Computed values

According to r2SCAN meta-GGA, Li3Ti3V5Co8Si8 in R3m has a cell volume (hexagonal axes) of 1002 Å³ and a number of atoms in the cell of 81.
At the DFT (PBEsol) level, Mg2PtCd in Fm-3m, #225 shows a cell volume of 276.3 Å³ and a number of atoms in the cell of 16.
According to DFT (PBE), β-Ge3N4 has a cell volume (14 atoms) of 182.3 Å³ and a volume per atom of 13.02 Å³.
According to r2SCAN meta-GGA, TaSbO4 in P-1, #2 has a cell volume (24 atoms) of 332.2 Å³.
According to DFT (PBEsol), PdSnTeSe3 in P21, #4 has a cell volume of 298.8 Å³, a number of formula units Z of 2 and a volume per atom of 24.90 Å³.
According to EAM (force field), Zr4CoAg in P4/mcc, #124 has a cell volume (Z = 2) of 238.8 Å³.
At the r2SCAN+D3(BJ) level, 2H-TaS2 in P63/mmc, #194 shows a cell volume (6 atoms) of 117.4 Å³ and a volume per atom of 19.56 Å³.
According to PET-OMat-S (machine-learned potential), YSc3Pt4Bi4 in P-43m, #215 has a cell volume (12 atoms) of 286.1 Å³.
At the r2SCAN meta-GGA level, AcMg4Tl2 in P42/mnm, #136 shows a cell volume of 370.6 Å³ and a number of atoms in the cell of 14.
According to rMS-RPBEl, V2Ni in I4/mmm has a cell volume of 75.07 Å³ and a number of formula units Z of 2.
At the rigid-ion Morse (force field) level, Mg2ZrTi3O10 in Cm, #8 shows a cell volume of 390.7 Å³, a number of formula units Z of 2 and a volume per atom of 12.21 Å³.
At the r2SCAN meta-GGA level, D8₈ Mn5Si3 shows a cell volume of 202.4 Å³, a number of formula units Z of 2 and a volume per atom of 12.65 Å³.
According to r2SCAN meta-GGA, NbRuCuAl in F-43m has a cell volume (Z = 4) of 230.7 Å³.
According to EAM (force field), CoPt2Ni in Cm, #8 has a cell volume of 101.9 Å³ and a number of atoms in the cell of 8.
At the DFT (PBEsol) level, WRuSi in P-62m, #189 shows a cell volume (Z = 3) of 124.4 Å³.
At the DFT (PBEsol) level, LaNi4Ga in Cmmm shows a cell volume (12 atoms) of 171.3 Å³.
At the vdW-DF-cx level, LiSmS2 in R-3m, #166 shows a cell volume (hexagonal axes, Z = 3) of 249.6 Å³.
At the HSE06+D3(BJ) level, AgAuS2 in C2/m shows a cell volume of 157.6 Å³ and a number of atoms in the cell of 8.
According to EAM (force field), Ni3Au in Pm-3m, #221 has a cell volume of 49.50 Å³ and a number of formula units Z of 1.
At the r2SCAN meta-GGA level, Ru3Pt2NiAl2 in P4/mmm, #123 shows a cell volume (Z = 1) of 107.9 Å³.
According to r2SCAN+U, MnTiO3 in Pnma has a cell volume (20 atoms) of 206.8 Å³.
At the r2SCAN+U level, LaFeTeO6 in P-31c, #163 shows a cell volume (Z = 2) of 245.2 Å³.
According to DFT (PBE), NiAs-type CrTe in P63/mmc, #194 has a cell volume of 92.66 Å³ and a number of formula units Z of 2.
At the SevenNet-l3i5 (machine-learned potential) level, Sr2HfTiO6 in P4mm, #99 shows a cell volume of 133.8 Å³, a number of formula units Z of 1 and a volume per atom of 13.38 Å³.